- orthorhombic Ca₃GaAs₃ (Pnma): r2SCAN + SOC (remark: The undoped crystal's own electrons and holes change the coefficient by 10 μV/K or more up to 10¹⁹ per cm³ at 900 K, and the second set's often at heavier doping and lower temperature too. Those values hang on the gap, and on giving electrons and holes the same relaxation time. r2SCAN usually makes a gap too narrow. HSE06 gives these bands a gap of 0.95 eV) S_undoped(600 K) with DOS scattering 10 μV/K, S_undoped(900 K) with DOS scattering -124 μV/K
- Si(110) covered by Lu₃Si₅: r2SCAN with HSE06 band edges Schottky barrier to the conduction band 0.750 eV, Schottky barrier to the valence band 0.369 eV
- rhombohedral InGaO₃ (R3̄), substitutional Si on the Ga site, Δμ at the growth limit of lowest defect ΔHf: r2SCAN with HSE06 band edges midgap formation energy -0.61 eV
- hexagonal Cu₂Co₃In₃ (P6̄2m): optPBE-vdW (remark: doubtful: it includes the strain energy of another functional's geometry) ΔHf 0.30 eV atom⁻¹
- LuCr2AlO6 (R3): HSEsol (remark: doubtful) harmonic average of the effective mass of holes over crystal directions 4.868 m_0
- orthorhombic Sc₃Ru₄Al (Pmmm): DFT-r2SCAN elastic shear modulus 68.4 GPa, Young's modulus of elasticity 180 GPa, Poisson's ratio 0.32, mass per unit volume 7.57 g cm⁻³, bulk modulus of elasticity 164 GPa, Ranganathan–Ostoja-Starzewski anisotropy index 0.09
- triclinic Sr₂Cu(HSeO₃)₂(SeO₃)₂ (P1̄): r2SCAN+U ΔHf -1.53 eV atom⁻¹
- AgFe(SO4)2 (C2/m): r2SCAN+U incompressibility 48 GPa
- Co7Ge (Fm-3m): DFT-r2SCAN net spin moment 1.48 μB/atom
- PbTi2O6 (C2/m): r2SCAN + SOC r2SCAN band gap with spin-orbit coupling 1.42 eV
- orthorhombic Sc₂TiO₅ (Cmcm): HSE06+BSE exciton binding energy (lowest direct state) 0.902 eV, E_opt (first bright exciton) 4.156 eV, refractive index at 589 nm including excitonic effects 2.185
- triclinic Ba₄La₃F₁₇ (P1), F vacancy defect, 1a site (0.52, -0.0, 0.83), most favorable growth conditions for the defect: r2SCAN with HSE06 band edges (remark: further charges may be stable) midgap formation energy -2.71 eV
- TaFe6Ga (P4/mmm): SCAN+rVV10 net spin moment 1.53 μB/atom
- tetragonal LaAl₁₂ (I4/mmm): DFT-r2SCAN hyperbolic window width 0.00 eV, mean interband ε″ (800–2500 nm) 109
- double perovskite Ca₂InSbO₆, free carriers (electrons): r2SCAN + SOC thermoelectric power (TEP) at 900 K with doping of 1e+18 per cubic centimetre -526 μV/K, thermoelectric power (TEP) at 900 K with doping of 1e+19 per cubic centimetre -330 μV/K, thermoelectric power (TEP) at 900 K with doping of 1e+20 per cubic centimetre -150 μV/K
- tetragonal Mg₂NiF₆ (P4₂/mnm), T/K = 600: r2SCAN+U median mean free path of heat carriers 9.5 nm, v_median of heat-carrying phonons 3.4 km/s, median relaxation time of heat-carrying phonons 2.5 ps
- Y3CuGeSe7 (P63), Y on Cu's site, in the growth that favours it most: r2SCAN with HSE06 band edges (remark: further charges may be stable) midgap formation energy 1.80 eV
- MgNi (P4/mmm): DFT-PBEsol density of states N(E) averaged over approximately EF ± 0.2 eV 0.381 states/eV per atom, Fermi-surface average of vF 5.919 10⁵ m/s
- Hf₀.₆₃₃Zr₀.₃₆₇S₃ (P2₁/m), statistically disordered mixed crystal: DFT-HSE06 calculated band gap including spin-orbit coupling 1.96 eV, calculated minimum vertical gap between the valence and conduction bands 2.03 eV, calculated Eg bowing factor 0.05 eV
- monoclinic Rb₂NaRhI₂Br₄ (C2/m): DFT-r2SCAN static dielectric constant 7.2
- orthorhombic Fe₅NiPt₄ (Pmmm): DFT-r2SCAN dNN(Fe–Fe) 2.42 angstrom, minimum iron–nickel bond distance d_min 2.58 angstrom, minimum nickel–platinum bond distance d_min 2.58 angstrom, minimum iron–platinum bond distance d_min 2.67 angstrom
- monoclinic Sr₂Cu₆ZnAl (C2/m): DFT-r2SCAN reflectance at 450 nm 58 %, reflectance at 550 nm 64 %, reflectance at 633 nm 69 %, reflectance at 650 nm 71 %
- cubic LiHoS₂ (Fd3̄m): PBEsol, with HSE06's band energies relative contribution of acoustic phonons to the resistivity for conduction electrons, to the nearest 5 per cent 5 %, electron transport lifetime τtr 17 fs, μe (best axis, full e–ph matrix elements) 66 cm²/Vs, abs(S) at ne = 10¹⁸ cm⁻³ (same model) 400 μV/K, electron density-of-states effective mass (HSE06) 0.70 m_0, electron mobility weighted by the density-of-states effective mass to the power 3/2 39 cm²/Vs
- kesterite Ag₂ZnGeS₄, free carriers (electrons): r2SCAN + SOC maximum power factor divided by relaxation time at 300 K 1.7 ×10¹⁰ W/(m K² s), maximum power factor divided by relaxation time at 600 K 4.6 ×10¹⁰ W/(m K² s), maximum power factor divided by relaxation time at 900 K 10 ×10¹⁰ W/(m K² s)
- K3AlO3 (C2/m): r2SCAN, harmonic lowest Γ-point optical phonon frequency (r2SCAN, negative if imaginary) 67 cm^-1, highest Γ-point phonon frequency without LO-TO splitting (r2SCAN) 760 cm^-1, lowest r2SCAN vibrational frequency among modes that double the unit cell (negative for an imaginary mode) -13 cm^-1, highest r2SCAN phonon frequency 810 cm^-1
- Al2SiO5 (Cmc21): DFT-r2SCAN static dielectric constant 5.3; vs experiment: Al2SiO5 (sillimanite, Pnma): static permittivity = 11 (298 K)
- rhombohedral PaOBr₂ (R3m): r2SCAN+rVV10 perceptual lightness L* 43, CIELAB red-green coordinate a* -2, CIELAB b* -9, C* 9
- Y3Ag3TiS8 (R-3m), electrons: r2SCAN + SOC (remark: The undoped crystal's own electrons and holes change the coefficient by 10 μV/K or more up to 10¹⁸ per cm³ at 600 K and up to 10¹⁹ at 900 K, and the second set's often at heavier doping and lower temperature too. Those values, of which some even have their sign reversed, hang on the gap, and on giving electrons and holes the same relaxation time. r2SCAN usually makes a gap too narrow. HSE06 gives these bands a gap of 1.70 eV) thermoelectric power (TEP) at 600 K with doping of 1e+18 per cubic centimetre -699 μV/K, thermoelectric power (TEP) at 600 K with doping of 1e+19 per cubic centimetre -580 μV/K, thermoelectric power (TEP) at 600 K with doping of 1e+20 per cubic centimetre -383 μV/K, thermoelectric power (TEP) at 600 K with doping of 1e+21 per cubic centimetre -186 μV/K
- tetragonal CuAgCrO₄ (I4̄): DFT-HSE06 me* 0.91 m_0
- hexagonal Sr₃(BO₃)P (P6₃/mmc): DFT-r2SCAN elastic stiffness C11 146 GPa, elastic stiffness C12 38.4 GPa, elastic stiffness C13 29.9 GPa, elastic stiffness C33 82.1 GPa, elastic stiffness C44 33.8 GPa
- Ag6ReBr12 (R-3): r2SCAN+rVV10 avg. Bader vol. (Ag) 20.2 Å^3, avg. Bader vol. (Re) 14.6 Å^3, avg. Bader vol. (Br) 30.8 Å^3
- tetragonal MnGaGe(100) surface (I4/mmm), 7.8-Å-thick slab: HSE12s calculated band gap 0.00 eV